compound; symmetry; theory; result
BN₃Sc₂; P-3m1, #164; PET-OMat-S (machine-learned potential); cell volume V (Z = 1) 56.88 Å³
C15 Ni₂Y; -; optPBE-vdW; "cell volume V 373.5 Å³; number of formula units Z 8"
ilmenite-type O₃SnZn; R-3, #148; DFT-r2SCAN; "cell volume V (hexagonal axes) 342.0 Å³; number of formula units Z 6"
RuPt₃ intermetallic; Pm-3m, #221; DFT-r2SCAN; "cell volume V 59.32 Å³; number of atoms in the cell 4"
Ni₂Se₄Si; Fd-3m, #227; WC; cell volume V (Z = 8) 1038 Å³
ZrSnO₄ (zirconium tin oxide); Pc, #7; PET-OMat-S (machine-learned potential); "cell volume V 146.4 Å³; number of atoms in the cell 12"
O₄PSc; I4₁/a, #88; DFT-r2SCAN; "cell volume V 229.9 Å³; number of formula units Z 4"
TiRh₃ intermetallic; Pm-3m, #221; PET-OMat-S (machine-learned potential); "cell volume V 56.92 Å³; number of formula units Z 1"